Computed values

According to rev-vdW-DF2, Al3B3N4As2 [#156] has a unit cell volume of 166.6 Å³ and a number of formula units Z of 1.
At the r²SCAN level, BaAg4O3 [Ibam] shows a unit cell volume of 1164 Å³, a number of atoms in the cell of 64 and a volume per atom of 18.18 Å³.
At the GGA-PBE level, CSi7 [R3m] shows a unit cell volume (hexagonal axes) of 430.1 Å³, a number of atoms in the cell of 24 and a volume per atom of 17.92 Å³.
According to GGA-PBE, WPb2 [#180] has a conventional cell volume of 205.2 Å³, a number of atoms in the cell of 9 and a volume per atom of 22.80 Å³.
According to r2SCAN+rVV10, Li9MgIrPd7In6 [#3] has a unit cell volume of 377.0 Å³, a number of atoms in the cell of 24 and a volume per atom of 15.71 Å³.
According to GGA-PBEsol, ZrWC [#156] has a conventional cell volume (3 atoms) of 42.39 Å³.
According to r²SCAN, LaCoAl4Si2 [#123] has a conventional cell volume of 138.8 Å³ and a number of atoms in the cell of 8.
According to MACE-MPA-0+D3(BJ) (machine-learned potential), Sr2ZrTiO6 [#83] has a unit cell volume of 130.9 Å³ and a number of formula units Z of 1.